First-principles data

Calculations on carobbiite (KF) with PBEsol (remark: doubtful) yield an average linear thermal expansion coefficient at room temperature of 32.26 ppm/K. In the lab, it shows a linear thermal expansion coefficient of 31.7 10⁻⁶/K (NaCl structure, 300 K, dilatometer). Calculations on body-centered cubic Na (at 4 GPa) with PBEsol (remark: doubtful) yield an average linear thermal expansion coefficient at room temperature of 22.98 ppm/K. In experiments on Na (bcc, Im-3m) at ambient pressure, the linear thermal expansion coefficient is 71 10⁻⁶/K (293 to 373 K).